Calculated properties

Calculations on MoRhPd (space group I4mm) with r2SCAN meta-GGA yield a n(Mo 4d) per atom summed over filled states of 5.1, a centroid of the occupied Mo 4d PDOS (E_F = 0) of -2.90 eV, a n(Rh 4d) per atom summed over filled states of 8.2, a centroid of the occupied Rh 4d PDOS (E_F = 0) of -2.87 eV, a n(Pd 4d) per atom summed over filled states of 9.2 and a centroid of the occupied Pd 4d PDOS (E_F = 0) of -3.47 eV.

With r2SCAN meta-GGA, we obtain for Al2CS (space group P-4m2) an average on-site force constant of Al of 226 N/m, an average on-site force constant of C of 289 N/m and an average on-site force constant of S of 182 N/m.

With r2SCAN meta-GGA, we obtain for Ba8CaAu4 (space group C2/m) an average Bader volume of Ba of 42.5 Å³, an average Bader volume of Ca of 96.0 Å³ and an average Bader volume of Au of 50.6 Å³.

With r2SCAN meta-GGA, we obtain for the neutral Co_{P} defect in CoP2O7 (space group C2) (30-atom host supercell) an average outward breathing displacement of the defect's nearest neighbours of 0.186 Å and a displacement d_max of the most displaced host atom of 0.271 Å.

Calculations on RbV2AsO8 (space group P-3) with r2SCAN meta-GGA yield an energy above hull (E_hull) of 11 meV per atom, a cohesive energy per atom of 5.13 eV atom⁻¹ and a mass density of 3.61 g/cc.

With HSE06 hybrid DFT, we obtain for Rb3Sr2CeO6 (space group C2/m) a max abs(m) in O atomic spheres of 0.23 μ_B.

With r2SCAN meta-GGA, we obtain for the (10-1) facet of YZr4O9 (space group P1) (top layer 4 O, then Zr, from the bulk band edges) an E_vac − E_CBM of 2.58 eV.

Calculations on cubic GaN(110)/LaRhO3(100) with r²SCAN+rVV10 yield a work of separation per unit area of 2.69 J/m2, a minimum distance across the interface d_min of 1.82 Å and an interfacial dipole energy of 0.248 eV.

With r²SCAN+rVV10, we obtain for BiTaTe2 (space group P1) an ω_p of 2.98 eV, a Fermi velocity v_F (rms) of 5.95 ×10⁵ m/s, an interconnect figure of merit ρλ of 38.3 ×10⁻¹⁶ Ω m², a lowest plasma frequency ω_p of 0.88 eV, a plasma frequency along the direction where it is highest of 4.96 eV and a product of bulk resistivity and mean free path (ρ_0λ) along the optimal axis of 15.0 ×10⁻¹⁶ Ω m².

With r2SCAN meta-GGA, we obtain for LiCa2IO6 (space group P2_1/c) an electric field gradient (EFG) V_zz at lithium nuclei of -0.046 ×10²¹ V/m², a quadrupole asymmetry parameter for lithium of 0.49, a magnitude of the Li quadrupole coupling constant of 0.045 MHz, a position of the highest-frequency peak in the lithium NQR spectrum of 0.023 MHz, an electric field gradient (EFG) V_zz at calcium nuclei of -2.26 ×10²¹ V/m² and a quadrupole asymmetry parameter for calcium of 0.32.

With r2SCAN meta-GGA, we obtain for Mg3Ga4Ge2 (space group P-62m) a ρλ product along the least favorable axis of 13.9 ×10⁻¹⁶ Ω m².

Calculations on interstitial H in K3Al2As3 (space group P21/m) (in the growth that favours it most) with r²SCAN+rVV10 with HSE06 band edges yield a defect formation energy of the +1 charge state for E_F at the valence band edge of 0.42 eV and a defect formation energy of the -1 charge state for E_F at the valence band edge of 2.44 eV.

Calculations on the (021) facet of La6N5 (space group C2/m) with r2SCAN meta-GGA yield a work function of 2.58 eV.

Calculations on FeTiIrO6 (space group P-31c) with r²SCAN+U yield a ρλ product along the least favorable axis of 69.1 ×10⁻¹⁶ Ω m² and a spin polarization P of the electric current of 100 %.

Calculations on C6H7ClINO4 (space group P-1) with r²SCAN+rVV10 yield an average electron effective mass of 4.40 m0.

With r2SCAN meta-GGA, we obtain for MnTi4Se8 (space group C2/m) a net magnetization of 0.24 μ_B/atom.

With r2SCAN meta-GGA, we obtain for TaNiIr (space group P6_3/mmc) a real part of the relative permittivity at 633 nm of 7.3 and an imaginary part of the dielectric function at 633 nm of 18.

Calculations on a-Al–Si–Ta–O (21.5 at.% Al, 8.3 at.% Si, 6.1 at.% Ta and 64.1 at.% O) with r²SCAN with HSE06's shift (remark: a learned potential made the glass) yield a calculated Tauc gap energy E_T of 5.139 eV and an index of refraction (n) for 633 nm light of 1.723.

Calculations on Mg2PdPt (space group Fm-3m) with r2SCAN meta-GGA yield a Pd 4d partial density of states at the Fermi level per eV per Pd atom of 0.24 and a Pt 5d partial density of states at the Fermi level per eV per Pt atom of 0.20.

Calculations on CsAg2CeBr6 (space group R3) with r²SCAN+U yield an effective mass of holes in the a–b plane of 3.2 m0 and a m*_h,∥c of 1.5 m0.

With r2SCAN meta-GGA, we obtain for Sc4SnGeN (space group Cmcm) a calculated E_gap with SO coupling of 0.00 eV.

Calculations on Sr2NiIrAl4 (space group Amm2) with r2SCAN meta-GGA yield a wavelength of the dip in R(λ) of 440 nm and a reflectance at the dip of 37 %.

With r²SCAN+rVV10, we obtain for PdAs2(110)/Ti5Si3(10-10) a work of separation per unit area of 3.26 J/m2, a minimum distance across the interface d_min of 2.32 Å and a contact potential difference Φ(PdAs2) − Φ(Ti5Si3) of 1.20 eV.

Calculations on ScZrS2 (space group R3m) with r2SCAN meta-GGA yield a ρλ product along the least favorable axis of 18.1 ×10⁻¹⁶ Ω m².

Calculations on GaOF (space group P4_12_12) (calculated at 600 K) with r2SCAN meta-GGA yield a percentage ratio of third-order to harmonic forces under classical thermal sampling of 22, a Γ_4ph as a percentage of Γ_total for heat-carrying phonons of 14 and a tunnelling contribution as a percentage of thermal conductivity of 12.

Calculations on C16H12N2O8Zn (space group Fdd2) with r²SCAN+rVV10 yield an avg. Bader charge (N) of -1.32 e, an avg. Bader charge (H) of 0.13 e, an avg. Bader charge (Zn) of 1.39 e, an avg. Bader charge (C) of 0.60 e and an avg. Bader charge (O) of -1.25 e.

Calculations on Hf2ZrTaFe8 (space group P3m1) with r2SCAN meta-GGA yield an average Bader volume of Hf of 14.3 Å³, an average Bader volume of Zr of 13.6 Å³, an average Bader volume of Ta of 17.1 Å³ and an average Bader volume of Fe of 14.2 Å³.

Calculations on Hf2CrN3 (space group I4/mmm) with HSEsol yield a largest local magnetic moment (spin contribution) of 2.990 μ_B.

Calculations on AgCrP2S6 (space group P2/c) with r²SCAN+rVV10 yield an avg. Bader charge (Ag) of 0.48 e, an avg. Bader charge (Cr) of 1.38 e, an avg. Bader charge (P) of 1.38 e and an avg. Bader charge (S) of -0.77 e.

With r2SCAN meta-GGA, we obtain for Hf6MnRu5 (space group Immm) a free-carrier plasma energy without interband screening of 4.44 eV, a minimum principal-axis bare plasma energy ħω_p,min of 4.34 eV, a lowest plasmon energy of 12.99 eV, an absorptance averaged over the solar spectrum in the opaque limit of 48 %, a visible transmittance T_vis at a film thickness of 10 nm of 18 % and a spectral width of the indefinite-permittivity range of 0.00 eV.

Calculations on InGaAlP2As (space group Cm) with DFT (PBEsol) yield an average electron effective mass of 0.10 m0.

With r2SCAN meta-GGA, we obtain for ZnTiO3 (space group Cmc2_1) an average Bader volume of Zn of 9.4 Å³, an average Bader volume of Ti of 7.0 Å³ and an average Bader volume of O of 12.1 Å³.